compound  space group  system  functional  result
Mo3 Pt1 V4  #123  -  DFT (r2SCAN)  ⟨V_Bader⟩(V) 10.2 Å³; ⟨V_Bader⟩(Mo) 17.2 Å³; ⟨V_Bader⟩(Pt) 21.4 Å³
Ta2AgGa5  P4/mmm  on the lattice of Ta2AgAl5  r2SCAN+rVV10+SOC  density of states within about 0.2 eV of the Fermi energy 0.438 states/eV per atom
Cs4 Cu3 F10  #12  -  r2SCAN+U  enthalpy of formation -2.46 eV per atom
C8H16Mn3N6O16 (110) surface  #2  top layer a half layer of H, then a half layer of H and OH, from the bulk band edges  r2SCAN+U+rVV10  surface EA 2.56 eV
BaSrCeFeO6  F-43m  -  r2SCAN+U  μ_Ce 0.04 μB; μ_Fe 3.60 μB
Mg2Zn3Ga  P63/mmc  (10-13) surface  DFT (r2SCAN)  E_surf 0.83 J m-2
Ac2 O6 Rb3 Tl1  #12  -  DFT (r2SCAN)  enthalpy of formation -2.16 eV per atom
ordered Mg1.5Zn0.5GeO4  #166  -  hybrid DFT (HSE06)  mixing energy relative to Mg2GeO4 and Zn2GeO4 in the Fd-3m structure -2.435 meV atom⁻¹